crystal  symmetry  system  functional  Sommerfeld coefficient γ [mJ/(mol K²)]
TaNbC  P-1, no. 2  -  PBEsol+DMFT  1.584
(10-10) Ti2TaZn6 surface  P6/mmm, no. 191  film 12.6 angstroms in thickness  PBEsol+DMFT  35.703
Co3Pt5  Pmm2, no. 25  -  PBEsol+DMFT  170.56
Rh2Pt  I4/mmm  (001) surface, 11.5 Å film  PBEsol+DMFT  18.762